First-principles data

Task: estimate the an estimate of Ce³⁺'s light (r2SCAN+U ΔSCF and a learned potential's force constants) result for LaGdO3 (Pnma).
Answer: estimated Ce³⁺ Stokes shift 0.47 eV and predicted full width at half maximum of each of the two Ce³⁺ emission sub-bands at room temperature 272 meV

Q: What does r²SCAN give for Ga₂Ti₅N₃ (R-3m, #166)?
A: The G-modulus is 122 GPa and the Young's modulus of elasticity is 301 GPa.

Task: estimate the r²SCAN result for Mo₃Ge (P4/nmm, #129).
Answer: average volume per atom 15.4 Å3/atom

Q: What does r²SCAN give for LiDyP4O12 (C2/c) (at 300 K)?
A: The lattice thermal conductivity (κl) along [100] is 3.2 W/m·K, the b-axis lattice thermal conductivity is 2.7 W/m·K and the c-axis phonon thermal conductivity kph is 2.8 W/m·K.

Q: What does r²SCAN give for Ag₇BiSe₆ (R3, #146)?
A: The bulk resistivity times mean free path along the axis where the product is largest is 54.7 ×10⁻¹⁶ Ω m².

Task: estimate the r2SCAN+rVV10 result for a RbBr (100) (Fm-3m)/TeO₂ (100) (P4₁2₁2) stack.
Answer: W_sep 0.325 J/m2, smallest cross-interface atomic separation 2.77 Å and interface dipole 0.229 eV

Q: What does EAM (force field) give for WPt2 (Immm) (-0.75% uniaxial strain along [100])?
A: The lowest q = 0 optical phonon frequency ν_opt (minus sign if imaginary) is 64.99 1/cm.

Q: What does r²SCAN give for SrAu2Sn3 (C2/m)?
A: The CIE L* is 80, the CIE a* is 1, the CIELAB b* is 1 and the CIELAB chroma C* is 1.

Task: estimate the rVV10 result for C₁₀H₁₂Br₂CuN₄O₂ (P-1, #2) (external pressure of 2 GPa).
Answer: magnetic moment per atom 0.03 μ_B/atom

Q: What does GGA-PBEsol give for Na₂SiN₂ (C2/m, #12) (remark: doubtful: it relaxed to a cell whose proportions differ from the given one's by over 8%)?
A: The average volume per atom is 15.4 Å3/atom.

Q: What does r²SCAN give for Sc4CoIr2 (R-3m)?
A: The mean Bader effective charge QB of Sc is 1.50 e, the mean Bader effective charge QB of Co is -0.80 e and the mean Bader effective charge QB of Ir is -2.60 e.

Q: What does GGA-PBEsol give for Co3PtNi2 (P2/m) (+1.5% uniaxial strain along [010])?
A: The DOS within ~0.2 eV of EF is 1.180 states/eV per atom, the near-EF spin polarization is -70.20 %, the maximum site-projected spin moment is 1.769 Bohr magnetons, the strain energy Es is 2.843 meV/atom and the applied uniaxial stress (σ > 0 for tension) is 5.052 GPa.